DFT results

PBE predicts that double perovskite Ba₂ScNbO₆ has a unit cell volume of 568.8 Å³ and a number of formula units Z of 4.

PBEsol predicts that Sc₈C₂Bi₃Pb (Amm2) (remark: doubtful: it relaxed to a cell whose proportions differ from the given one's by over 8%) has a unit cell volume of 593.1 Å³, a number of atoms in the cell of 28 and a volume per atom of 21.18 Å³.

PBEsol predicts that L10 PdPt (P4/mmm) has a unit cell volume of 29.47 Å³ and a number of atoms in the cell of 2.

r2SCAN+rVV10 gives In₃PTe₃ (Pmn2₁) a unit cell volume of 457.2 Å³ and a number of atoms in the cell of 14.

r2SCAN predicts that Li₄RuH₅ (I4/m) has a unit cell volume of 158.2 Å³ and a number of formula units Z of 2.

r2SCAN predicts that B2 MgY (Pm3̄m) has a unit cell volume of 55.59 Å³ and a number of atoms in the cell of 2.

PBEsol predicts that Ga₄In₃N₇ (R3m) has a unit cell volume (hexagonal axes, Z = 3) of 550.3 Å³.

PET-OMat-S (machine-learned potential) predicts that Mg2ZnTe3 (P-3m1) has a unit cell volume (6 atoms) of 155.6 Å³.